First-principles data

Formula  Symmetry  Case  Functional  Result
aluminum antimonate (AlSbO4)  P2/c  temperature: 300, carriers: electrons, doping: 19  r²SCAN  mobility of electrons at 300 K by AMSET along the second-best axis 267 cm²/(V s); share of polar phonons in the pure crystal's scattering of electrons at 300 K 89 %; mobility with 10¹⁹ electrons per cm³ at 300 K by AMSET 133 cm²/(V s); conductivity with 10¹⁹ electrons per cm³ at 300 K by AMSET 212 S/cm; electrons' deformation potential 9.3 eV; electronic permittivity, as AMSET was given it 3.8
CaMgSn2O6  R3  temperature: 300, carriers: electrons, doping: 19  r²SCAN  mobility of electrons at 300 K by AMSET along the second-best axis 167 cm²/(V s); share of polar phonons in the pure crystal's scattering of electrons at 300 K 90 %; rate at which polar phonons scatter electrons in the pure crystal at 300 K 28.9 per ps; mobility with 10¹⁹ electrons per cm³ at 300 K by AMSET 110 cm²/(V s); conductivity with 10¹⁹ electrons per cm³ at 300 K by AMSET 176 S/cm; peak power factor with electrons at 300 K by AMSET along the best axis 3.8 μW/(cm K²)